{"compound": "Ni2PtP", "space_group": "Cmcm", "method": "DFT (r2SCAN)", "remark": "metallic, and in good metals electrons carry most of the heat", "bulk over shear modulus": 3.21, "longitudinal sound speed [km/s]": 5.22, "transverse sound speed [km/s]": 2.45, "mean sound speed [km/s]": 2.76, "Debye temperature [K]": 360, "minimum lattice thermal conductivity [W/(m K)]": 1.1}
{"compound": "Cu2 O9 Sr3 Ta1", "space_group": "#164", "method": "DFT (r2SCAN)", "remark": "metallic, and in good metals electrons carry most of the heat", "bulk over shear modulus": 1.88, "longitudinal sound speed [km/s]": 6.34, "transverse sound speed [km/s]": 3.54, "mean sound speed [km/s]": 3.94, "Debye temperature [K]": 515, "minimum lattice thermal conductivity [W/(m K)]": 1.4}
{"compound": "Fe2 Rb1 Se3", "space_group": "#63", "method": "r2SCAN+rVV10", "bulk over shear modulus": 1.75, "longitudinal sound speed [km/s]": 2.93, "transverse sound speed [km/s]": 1.67, "mean sound speed [km/s]": 1.86, "Debye temperature [K]": 187, "minimum lattice thermal conductivity [W/(m K)]": 0.40}
{"compound": "B4 Nb1 Y1", "space_group": "#191", "method": "DFT (r2SCAN)", "remark": "metallic, and in good metals electrons carry most of the heat", "bulk over shear modulus": 1.02, "longitudinal sound speed [km/s]": 9.32, "transverse sound speed [km/s]": 6.08, "mean sound speed [km/s]": 6.67, "Debye temperature [K]": 909, "minimum lattice thermal conductivity [W/(m K)]": 2.5}